Calculated properties

Compound & Symmetry & System & Method & Remark & Result \\
\hline
amorphous Ga78In10Sn7Zn5 oxide & - & - & r2SCAN+rVV10 & a learned potential made the glass & ρ 5.586 g/cc; Young's modulus (Y) 120 GPa; avg. CN of cations 4.80; mean nearest-neighbour bond distance 1.941 Å; energy of formation -1.95 eV per atom \\
clinobarylite (BaBe2Si2O7) & - & vacancy on the oxygen sublattice (V_O), site 4b at 0.13 0.73 0.86, in the growth that favours it most & r2SCAN with HSE06 band edges & further charges may be stable & defect formation energy of the +2 charge state for E_F at the valence band edge -5.86 eV; defect formation energy of the +1 charge state for E_F at the valence band edge -1.90 eV; defect formation energy of the 0 charge state for E_F at the valence band edge 1.40 eV \\
SrPdP6 & C2/m & - & AM05 & - & average volume per atom 21.0 Å^3/atom \\
CaCoRhSi2 & I-4m2 & - & DFT (r2SCAN) & - & CIELAB lightness L* 73; color coordinate a* -1; CIELAB yellow-blue coordinate b* 4; chroma (C*_ab) 4 \\
ferroelectric orthorhombic HfO2 & - & substitutional nickel impurity at the hafnium site (Ni_Hf) & r2SCAN with HSE06 band edges & further charges may be stable & emission FWHM at 300 K for electron capture in charge state -1 0.68 eV \\
Au3NbSe3Te & R3m & - & HISS & - & theoretical band-gap energy 1.59 eV \\
Ta2Co6B & Fm-3m & no spin & WC & - & DOS near E_F (about ±0.2 eV) 0.772 states/eV per atom \\
TlFeO3 & R3c & - & r2SCAN+U & - & net spin moment 0.00 μB/atom \\
GaAl3As3Bi & R3m & - & DFT (PBEsol) & doubtful: the gap is so narrow that the bands may be inverted & CBM effective mass 0.05 m₀ \\
La2AgSn2 & C2/m & - & DFT (r2SCAN) & - & mean net atomic charge of La from Bader analysis 1.35 e; mean net atomic charge of Ag from Bader analysis -0.65 e; mean net atomic charge of Sn from Bader analysis -1.03 e \\
MgZnSnO4 & Imma & holes & r2SCAN + spin-orbit coupling & - & maximum PF/τ at 300 K 22 ×10¹⁰ W/(m K² s); maximum PF/τ at 600 K 44 ×10¹⁰ W/(m K² s); maximum PF/τ at 900 K 53 ×10¹⁰ W/(m K² s) \\
BaAgGa2 & R-3m & - & DFT (r2SCAN) & - & Ba 5d partial density of states at the Fermi level per eV per Ba atom 0.75; Ag 4d partial density of states at the Fermi level per eV per Ag atom 0.089; Ga 4s partial density of states at the Fermi level per eV per Ga atom 0.066; Ga 4p partial density of states at the Fermi level per eV per Ga atom 0.75 \\